Formula & Space group & Method & RPA–DFT formation energy discrepancy [eV/atom] \\
\hline
La5Sb4S & R-3m & derived from r2SCAN and from the RPA on formation and cohesion (on r2SCAN's orbitals) & 0.143 \\